Sc3SiTe2 in No. 12 was studied in r2SCAN meta-GGA, where its Re(ε) at 633 nm equals 5.9 and its imaginary permittivity ε″ at 633 nm equals 13. the yttrium magnesium telluride Y2MgTe4 in No. 12 (at 300 K) was studied in r²SCAN+rVV10, where its upper cut-off frequency enclosing 50% of the integrated spectral thermal conductivity κ(ω) for 100 nm grains equals 47 cm^-1 and its upper cut-off frequency enclosing 90% of the integrated spectral thermal conductivity κ(ω) for 100 nm grains equals 109 cm^-1. Within r2SCAN meta-GGA, La2MgO2Se2 in No. 137 is found to have a density of 5.34 g/cm3, an E_compound − E_competing phases of 53 meV/atom and a cohesive energy per atom of 5.75 eV/atom. Within r2SCAN meta-GGA, the barium manganese sulfide Ba3Mn2S7 in No. 139 (at 300 K) (remark: metallic, and in good metals electrons carry most of the heat; the lattice part leaves out scattering by electrons, so may be too high) is found to have a lattice contribution to the thermal conductivity parallel to a of 1.2 W/(m K), a lattice thermal conductivity κl in the b direction of 1.2 W/(m K) and a lattice thermal conductivity κl in the c direction of 0.57 W/(m K). Within r²SCAN with HSE06 band edges, an O vacancy in O3Rh2(II) (site 4c at 0 0.55 0.25, in the growth that favours it most) (remark: further charges may be stable) is found to have a formation energy with the Fermi level at midgap of 1.41 eV. Y2Pd4ZnSn3 intermetallic in No. 115 was studied in r2SCAN meta-GGA, where its Re(ε) at 633 nm equals -5.2 and its imaginary permittivity ε″ at 633 nm equals 8.9. BaNi(SeO4)2 in R-3 (at 600 K) was studied in r²SCAN+U, where its median heat-carrier MFP equals 6.0 nm, its κ-weighted median phonon speed equals 2.1 km s⁻¹ and its median τ of heat-carrying phonons equals 2.2 ps. H in an interstitial position in Ba2CaO6Te in No. 225 was studied in r²SCAN with HSE06 band edges, where its zero-phonon line for hole capture in charge state -1 equals 3.63 eV, its lattice relaxation energy for hole capture by the -1 charge state equals 1.48 eV, its mean energy of the phonons coupled to hole capture by a centre of charge -1 equals 55 meV, its lower-bound Huang-Rhys factor for capture of a hole by the defect with charge -1 equals 26.7, its classical energy barrier for hole capture by multiphonon emission at charge -1 equals 0.78 eV and its luminescence band maximum for radiative capture of a hole by the defect with charge -1 equals 2.15 eV. A zirconium–oxygen divacancy in m-O2Zr was studied in HSE06 hybrid DFT (remark: the host may rearrange around v_O–v_Zr(+1)), where its magnetic moment (q = +1) equals 1 μ_B. the rubidium zirconium titanium arsenide Rb4ZrTiAs4 in No. 23 (on the lattice of Rb4ZrTiSb4) was studied in r2SCAN meta-GGA, where its polycrystalline shear modulus in the Voigt-Reuss-Hill approximation equals 5.85 GPa, its Hill-averaged Young's modulus equals 12.74 GPa, its Poisson's ratio (Voigt–Reuss–Hill average) equals 0.088, its polycrystalline longitudinal sound velocity equals 2.061 km s⁻¹ and its shear sound speed (polycrystalline) equals 1.386 km s⁻¹. Within r2SCAN meta-GGA, Bi2Cs2MoO12V2 in No. 9 is found to have a theoretical bandgap energy of 3.29 eV. CuTeSe in P213 was studied in r2SCAN meta-GGA, where its cell length a equals 6.397 Å. Co2FeAl (100) on a tetragonal PbTiO3 (100) substrate was studied in r²SCAN+rVV10 with HSE06 band edges (remark: this method failed a lab check: a barrier's change between two metals on one substrate), where its electron barrier height equals 1.06 eV and its hole barrier height equals 1.80 eV. Within derived from diffusion Monte Carlo on cohesion (with LDA's fixed nodes) and from the RPA on formation and cohesion (on r²SCAN's orbitals), Ba2ClP in No. 166 is found to have a RPA underestimate of E_coh of 0.09 eV/atom. Within r²SCAN+rVV10, the rubidium chloride RbCl3 in No. 62 is found to have a convex hull distance ΔE_hull of 0.0 meV/atom, a cohesive energy per atom of 2.49 eV/atom and a density of 2.75 g/cm3. Ag2AuCu intermetallic in No. 123 was studied in MACE-MPA-0 (machine-learned potential) (remark: without LO-TO splitting), where its highest optical phonon frequency at Γ equals 173 cm^-1. Within r²SCAN + spin-orbit coupling, the thallium manganese chromium sulfide Tl2Mn2CrS6 in No. 12 is found to have a MAE per unit volume of 0.13 MJ/m³, an E_MCA of 0.063 meV per magnetic atom, an anisotropy field Ba of 0.66 T, a magnetic hardness parameter √(K/(μ₀M_s²)) of 0.82, a theoretical (BH)_max of 47 kJ/m³ and a spin part of the magnetisation of 0.49 T. Within r2SCAN meta-GGA, V5MoGe2 in P-4m2 is found to have a Ge NQCC (absolute value) of 3.93 MHz and a highest-frequency Ge NQR line of 0.639 MHz. Within HSE06 + spin-orbit coupling, holes in the valence band of As2CaGa2O7 in No. 155 is found to have a Seebeck coefficient α for a doping density of 1e+18/cm³ at room temperature of 740 μV K⁻¹, a Seebeck coefficient α for a doping density of 1e+19/cm³ at room temperature of 542 μV K⁻¹, a Seebeck coefficient α for a doping density of 1e+20/cm³ at room temperature of 348 μV K⁻¹ and a Seebeck coefficient α for a doping density of 1e+21/cm³ at room temperature of 170 μV K⁻¹. Within r²SCAN+rVV10 shifted to the HSE06 gap, SSe2Zr in No. 11 is found to have a static refractive index n(0) of 2.99, an optical dielectric constant of 8.94, an optical constant n at 589 nm of 3.36, a birefringence Δn at long wavelengths of 0.387, a birefringence at 589 nm of 0.541 and a photon energy hν at the 1 per micron onset of direct absorption of 1.78 eV. Within r2SCAN meta-GGA, the rubidium zinc indium phosphide RbZnIn2P3 in No. 131 is found to have a modulus of rigidity (G) of 19 GPa and an elastic modulus of 50 GPa. Ni2CuIn5 intermetallic in No. 44 was studied in DFT (PBEsol), where its theoretical bandgap energy equals 0.00 eV. Within MS1, Sc3Co4Hg intermetallic in No. 166 (on the lattice of Sc3Co4Zn) is found to have a theoretical bandgap energy of 0.00 eV. Within r²SCAN + spin-orbit coupling, MnPd9Sn2 intermetallic in No. 123 is found to have a magnetic hardness parameter √(K/(μ₀M_s²)) of 1.34, a theoretical (BH)_max of 19 kJ/m³ and a spin part of the magnetisation of 0.31 T.